First-principles data

r2SCAN with independent particles and HSE06's gap, at 589 nm run on ordered Cs₀.₅Rb₀.₅Br₃ (I422) finished: optical birefringence at λ = 589 nm (provided ħω is below the direct bandgap) = 1.079, real part of the refractive index at 589 nm (provided the direct gap exceeds the photon energy) = 2.37